Formula & Symmetry & Method & Result \\
\hline
CdPbSSe & P2/m & PBEsol & unit cell volume (8 atoms) 192.7 Å³ \\
C$_2$Ta$_2$Zr & Fddd & r2SCAN & unit cell volume (Z = 16) 1095 Å³ \\
Cr$_2$Pd$_9$Sb & P4/mmm & r2SCAN & unit cell volume (Z = 1) 183.0 Å³ \\
AuYSe2 & P3m1 & r2SCAN & unit cell volume (Z = 1) 109.5 Å³; volume per atom 27.38 Å³ \\